First-principles data

Formula & Space group & Method & Volume of the unit cell (15 atoms) [Å³] & Volume per atom [Å³] \\
\hline
Ba3 Ca1 Ru2 S9 & P-3m1 & DFT (LDA) & 332.6 & 22.18 \\